gamma-MnP4 by DFT (r2SCAN) (remark: signs depend on the cell's orientation) => second-order non-linear optical coefficient d33 95.6 pm/V, second-order non-linear optical coefficient d13 57.3 pm/V, second-order non-linear optical coefficient d11 35.9 pm/V, second-order non-linear optical coefficient d32 18.0 pm/V, second-order non-linear optical coefficient d12 6.67 pm/V, second-order non-linear optical coefficient d31 0.32 pm/V
MgCdS2 in P-4m2 by DFT (r2SCAN) (remark: signs depend on the cell's orientation) => second-order non-linear optical coefficient d31 7.05 pm/V
monoclinic Nb2P4O15 in P21, no. 4 by DFT (r2SCAN) (remark: signs depend on the cell's orientation) => second-order non-linear optical coefficient d22 -0.54 pm/V, second-order non-linear optical coefficient d23 -0.47 pm/V, second-order non-linear optical coefficient d16 -0.22 pm/V, second-order non-linear optical coefficient d14 0.05 pm/V
tetragonal ordered Hg0.5Zn0.5S in P-4m2, no. 115 by DFT (r2SCAN) (remark: signs depend on the cell's orientation) => second-order non-linear optical coefficient d31 -38.5 pm/V
Zn3Te2Se in Cc by DFT (r2SCAN) (remark: signs depend on the cell's orientation) => second-order non-linear optical coefficient d33 -48.2 pm/V, second-order non-linear optical coefficient d12 -33.8 pm/V, second-order non-linear optical coefficient d11 33.2 pm/V, second-order non-linear optical coefficient d32 23.9 pm/V, second-order non-linear optical coefficient d31 23.5 pm/V, second-order non-linear optical coefficient d13 -0.17 pm/V
monoclinic Ca2LaSbO6 in Pc, no. 7 by DFT (r2SCAN) (remark: signs depend on the cell's orientation) => second-order non-linear optical coefficient d32 1.80 pm/V, second-order non-linear optical coefficient d31 -1.76 pm/V, second-order non-linear optical coefficient d12 -0.73 pm/V, second-order non-linear optical coefficient d11 0.72 pm/V, second-order non-linear optical coefficient d13 -0.71 pm/V, second-order non-linear optical coefficient d33 0.20 pm/V
monoclinic Cu2Ga2TeS3 in C2, no. 5 by DFT (r2SCAN) (remark: signs depend on the cell's orientation) => second-order non-linear optical coefficient d23 -38.1 pm/V, second-order non-linear optical coefficient d22 -31.9 pm/V, second-order non-linear optical coefficient d14 -28.6 pm/V, second-order non-linear optical coefficient d16 2.22 pm/V
stillwellite-type BaBPO5 by DFT (r2SCAN) (remark: signs depend on the cell's orientation) => second-order non-linear optical coefficient d11 0.01 pm/V
triclinic Sb6O5F8 in P1, no. 1 by DFT (r2SCAN) (remark: signs depend on the cell's orientation) => second-order non-linear optical coefficient d11 3.07 pm/V, second-order non-linear optical coefficient d33 2.71 pm/V, second-order non-linear optical coefficient d22 -1.93 pm/V, second-order non-linear optical coefficient d31 1.70 pm/V, second-order non-linear optical coefficient d32 1.46 pm/V, second-order non-linear optical coefficient d13 1.11 pm/V
wurtz-stannite Li2CdGeO4 by DFT (r2SCAN) (remark: signs depend on the cell's orientation) => second-order non-linear optical coefficient d33 1.71 pm/V, second-order non-linear optical coefficient d32 -0.38 pm/V, second-order non-linear optical coefficient d31 0.16 pm/V
GeO2 in I-4m2 by DFT (r2SCAN) (remark: signs depend on the cell's orientation) => second-order non-linear optical coefficient d31 -1.82 pm/V
triclinic Cu2InAlSe3S in P1, no. 1 by DFT (r2SCAN) (remark: signs depend on the cell's orientation) => second-order non-linear optical coefficient d33 -4.00 pm/V, second-order non-linear optical coefficient d23 -3.89 pm/V, second-order non-linear optical coefficient d22 -3.20 pm/V, second-order non-linear optical coefficient d16 2.11 pm/V